{"formula": "Cl3 F1 Rb2 Ta1", "sg": "Immm, #71", "xc": "MACE-MPA-0 (machine-learned potential)", "remark": "doubtful: it relaxed to a cell whose proportions differ from the given one's by over 8%", "unit cell volume [Å³]": 377.6, "number of atoms in the cell": 14, "volume per atom [Å³]": 26.97}
{"formula": "Ir4 Sn1 Zn2 Zr1", "sg": "P4/mmm, #123", "xc": "r2SCAN meta-GGA", "unit cell volume [Å³]": 123.4, "number of formula units Z": 1}
{"formula": "La3 Sb5 Ti1", "sg": "P6_3/mcm, #193", "xc": "DFT (PBE)", "unit cell volume [Å³]": 504.0, "number of atoms in the cell": 18, "volume per atom [Å³]": 28.00}
{"formula": "H4 Lu1 O4 Sc3 Se4", "sg": "Cm, #8", "xc": "r2SCAN meta-GGA", "unit cell volume (Z = 2) [Å³]": 472.3}
{"formula": "Ga4Sb3As", "sg": "P-43m", "xc": "r2SCAN meta-GGA", "unit cell volume [Å³]": 218.3, "number of atoms in the cell": 8}
{"formula": "Bi2 Ca1 Cd1 K2", "sg": "Ibam, #72", "xc": "r2SCAN+rVV10", "unit cell volume [Å³]": 871.0, "number of formula units Z": 4}
{"formula": "Br2 Er1 H1", "sg": "P6_3/mmc, #194", "xc": "LDA+U", "unit cell volume [Å³]": 161.2, "number of atoms in the cell": 8}
{"formula": "Cu3 In1", "sg": "I4/mmm, #139", "xc": "r2SCAN+rVV10", "unit cell volume [Å³]": 109.0, "number of atoms in the cell": 8, "volume per atom [Å³]": 13.62}
{"formula": "zinc-blende cadmium(II) selenide", "xc": "OFR2", "unit cell volume [Å³]": 225.6, "number of atoms in the cell": 8, "volume per atom [Å³]": 28.20}
{"formula": "Mo1 Ni7", "sg": "Amm2, #38", "xc": "r2SCAN meta-GGA", "unit cell volume [Å³]": 176.1, "number of atoms in the cell": 16}
{"formula": "Ge2 S3 Se1 Sn2", "sg": "R-3m, #166", "xc": "DFT (PBEsol)", "unit cell volume (hexagonal axes) [Å³]": 524.5, "number of formula units Z": 3}
{"formula": "B6 Ba1 C3 La2 Ni6", "sg": "I4/mmm, #139", "xc": "r2SCAN meta-GGA", "unit cell volume [Å³]": 429.5, "number of atoms in the cell": 36}